Computed values

At the r2SCAN+DMFT at 600 K with no U on the anions, paramagnetic, from the conductivity under 0.5 eV level, Ca2PtO4 [I4/mmm] shows a DMFT plasma frequency from the optical conductivity below 0.5 eV of 1.29 eV.